Simulation summary

In3Ge2 in #11 by r²SCAN => net magnetization 0.0 μB/atom
C3H10NO3P in #4 by r2SCAN+rVV10 => E(VB) − E(VB−1) 0.00 eV
Zr8Co2Ru in C2/m by r²SCAN => number of electrons per f.u. not assigned to any atom 0.06
Mg2HfTiN4 in #10, positive charge carriers (holes) by HSE06 + spin-orbit coupling => thermoelectric power at 300 K and a carrier density of 1e+18 cm⁻³ 457 μV K⁻¹, thermoelectric power at 300 K and a carrier density of 1e+19 cm⁻³ 268 μV K⁻¹, thermoelectric power at 300 K and a carrier density of 1e+20 cm⁻³ 129 μV K⁻¹, thermoelectric power at 300 K and a carrier density of 1e+21 cm⁻³ 66 μV K⁻¹